Calculated properties

When Ba4Mo5O15 in P4/m is calculated with PBEsol, the density is 6.74 g/cc and the density of states at the Fermi level is 0.34 per eV per atom.

When 2H-YCuO2 in P63/mmc is calculated with r2SCAN, the density is 5.00 g/cc, the energy relative to competing phases is 20 meV per atom and the cohesive energy is 6.02 eV/atom.

When monoclinic Ga2Al3SiSb4 in C2 is calculated with r2SCAN, the density is 4.40 g/cc, the energy relative to competing phases is 76 meV per atom, the cohesive energy is 3.26 eV/atom and the density of states at the Fermi level is 0.30 per eV per atom.

When orthorhombic PbCuScS3 in Cmcm is calculated with r2SCAN, the density is 5.71 g/cc, the energy relative to competing phases is -1 meV per atom and the cohesive energy is 4.49 eV/atom.

When wolframite-type InVO4 in P2/c is calculated with r2SCAN+rVV10, the density is 5.85 g/cc, the energy relative to competing phases is 29 meV per atom and the cohesive energy is 5.45 eV/atom. Measurements on InVO4 (phase not stated) find a density of 4.61 g/cm³ (crystalline phase).

When scheelite CaWO4 is calculated with PBEsol, the density is 6.204 g/cc, the mean nearest-neighbour (NN) spacing is 1.905 Å, the length of lattice vector a is 5.234 Å, the c is 11.25 Å and the mean distance between the tungsten site and the 4 closest atoms is 1.802 Å. When CaWO4 (I41/a) is measured, the density is 6.06 g/cm³ (scheelite, 298 K) and a = 5.24, c = 11.35 Å (scheelite, powder, XRD).

We ran r2SCAN on LaTi(BO3)2 in R-3 and found that its density is 4.40 g/cc, its energy relative to competing phases is 41 meV per atom and its cohesive energy is 6.89 eV/atom.

We ran r2SCAN on orthorhombic KTaS3 in Cmc21 and found that its density is 4.11 g/cc and its cohesive energy is 4.83 eV/atom.

When hexagonal MoPN in P63mc is calculated with r2SCAN, the density is 6.34 g/cc and the energy relative to competing phases is 9 meV per atom.

We ran r2SCAN on hexagonal TiNiSi in P-62m and found that its density is 5.76 g/cc, its energy relative to competing phases is 42 meV per atom, its cohesive energy is 5.49 eV/atom and its density of states at the Fermi level is 0.49 per eV per atom.

We ran r2SCAN on trigonal YCuZnAs2 in P3m1 and found that its density is 6.27 g/cc, its energy relative to competing phases is 9 meV per atom and its cohesive energy is 3.86 eV/atom.

We ran r2SCAN+rVV10 on LaCuCl4 in I41/a and found that its density is 4.01 g/cc, its energy relative to competing phases is 37 meV per atom and its cohesive energy is 4.36 eV/atom.

When KYZnTe3 in Cmcm is calculated with r2SCAN+rVV10, the density is 4.92 g/cc, the energy relative to competing phases is 15 meV per atom and the cohesive energy is 3.68 eV/atom.

When rhombohedral Ni(ClO4)2 in R-3 is calculated with r2SCAN+rVV10, the density is 3.16 g/cc, the energy relative to competing phases is 164 meV per atom and the cohesive energy is 2.95 eV/atom.

When triclinic Ag2PdCl5 in P-1 is calculated with r2SCAN, the density is 4.53 g/cc, the energy relative to competing phases is 8 meV per atom and the cohesive energy is 2.67 eV/atom.

When tetragonal WPd8 in I4/mmm is calculated with PBE, the density is 12.54 g/cc, the energy relative to competing phases is -69 meV per atom, the cohesive energy is 4.36 eV/atom and the density of states at the Fermi level is 0.75 per eV per atom.